Calculated properties

DFT (r2SCAN) run on Ti2Pd9Zn [P4/mmm] finished: resistivity times mean free path along worst axis = 25.3 ×10⁻¹⁶ Ω m²
DFT (r2SCAN) run on Ca3Rh(CN)3 [P63/m], absolute temperature 300 K finished: frequency below which heat is carried in 100 nm grains (50%) = 57 cm-1, frequency below which heat is carried in 100 nm grains (90%) = 179 cm-1
r2SCAN+rVV10 run on Sr5Bi2Sb2 [Cmce] finished: bulk modulus = 34 GPa
hybrid DFT (HSE06) run on Mn2Fe5Al [I4/mmm], (100) face, 5.8 Å slab (remark: doubtful: it includes the strain energy of another functional's geometry) finished: surface energy = 1.33 J/m²
DFT (r2SCAN) run on HfTi7O16 [P1], +2% uniaxial strain along [001], other dimensions held finished: mean distance to the nearest neighbour = 1.907 Å, shortest distance from Ti to its first shell of neighbours = 1.861 Å, longest distance from Ti to its first shell of neighbours = 2.134 Å
HSE03 run on BaMnP [P4/nmm], (100) face, 9.4 Å slab finished: net magnetic moment = 0.84 μB per atom
vdW-DF3-opt1 run on Ba3Ca [P-6m2] finished: volume = 51.8 Å³ per atom
hybrid DFT (HSE06) run on KZn4P3 [R-3m], P-site C, crystallographic site 3b, atomic coordinates (0, 0, 0.5) finished: transition level above valence band (0/-1) = 0.01 eV, transition level below conduction band (0/-1) = 1.19 eV